Simulation summary

NiPb3P4 [I-42m]; MACE-MPA-0 (machine-learned potential); unit cell volume (16 atoms): 417.4 Å³
LiBa2Bi2Sb [I4mm]; r2SCAN+rVV10; unit cell volume (12 atoms): 401.5 Å³
Ti2TaPd3Si3 [Amm2]; r2SCAN meta-GGA; unit cell volume (Z = 2): 267.4 Å³; volume per atom: 14.86 Å³
AgTaO3 [Pm-3m]; DFT (PBEsol); unit cell volume: 61.70 Å³; number of formula units Z: 1
ZnHgSeTe [P3m1]; WC; unit cell volume: 113.2 Å³; number of formula units Z: 1
CoNiIr2 [Cm]; r2SCAN meta-GGA; unit cell volume: 100.7 Å³; number of formula units Z: 2
Mg2Zn3CdSe4Te2 [Cm]; HISS; unit cell volume: 644.2 Å³; number of atoms in the cell: 24; volume per atom: 26.84 Å³
MgSi2 [R-3m]; TM; unit cell volume (hexagonal axes, 9 atoms): 167.3 Å³